Computed values

crystal; symmetry; theory; result
cesium rubidium iron chloride (CsRb2FeCl5); I4/mcm; r2SCAN+U+rVV10; "energy above hull 6 meV/atom; density 3.23 g/cm³"
magnesium cadmium gallium sulfide (MgCdGa4S8); P-4; r²SCAN; "energy above hull 4 meV/atom; cohesive energy 3.66 eV/atom; density 3.53 g/cm³"
C10H10O6; P-1; r2SCAN+rVV10; "energy above hull 214 meV/atom; cohesive energy 5.00 eV/atom; density 1.67 g/cm³"
AsBaI6Rb; P312; r2SCAN+rVV10; "energy above hull 105 meV/atom; cohesive energy 2.72 eV/atom; density 4.07 g/cm³; formation energy with spin-orbit coupling -1.063 eV/atom"